DFT results

At the r2SCAN level, RuMnYSi₂ (space group I4̄m2) shows a Re(ε) at 633 nm of 1.3 and an ε_2 at 633 nm of 21.

At the r2SCAN level, Al₉PdCa (space group P6₃/mmc) shows a Re(ε) at 633 nm of -15 and an ε_2 at 633 nm of 35.

At the r2SCAN level, Cu₂₃Lu₆ (space group Fm3̄m) shows a Re(ε) at 633 nm of -9.3 and an ε_2 at 633 nm of 11.

According to r2SCAN, PdV₂C (space group R3̄m) has a Re(ε) at 633 nm of -6.7 and an ε_2 at 633 nm of 24.